Computed values

With r2SCAN, we obtain for a dilute Zr solute in eta-AuSn4 [Ccce] (remark: it replaces Sn) an E_sol at the solubility limit of 0.84 eV and a ΔV on adding the solute of -5.4 Å³ per solute atom.